Computed values

formula, symmetry, theory, remark, result
Nb14WIn, P4/mmm, r2SCAN, -, bulk modulus K 176 GPa
PtTeSe/PtTe2 vdW heterojunction, -, r²SCAN+rVV10 with HSE06 band edges, "unreliable, as it has next to no gap; this method failed a lab check: barrier for holes", VBM of the bottom layer relative to the top layer 0.802 eV